crystal; space group; theory; result
CuAlSSe; Ama2; DFT-HSE06; "unit cell volume 649.3 Å³; number of atoms in the cell 32"
Sn3O4; C2/m; optB86b-vdW; "unit cell volume 232.4 Å³; number of atoms in the cell 14"
V2W5; C2/m; DFT-PBEsol; unit cell volume (Z = 2) 208.5 Å³
NiTiTeO6; P312; r²SCAN+U; unit cell volume (Z = 1) 98.55 Å³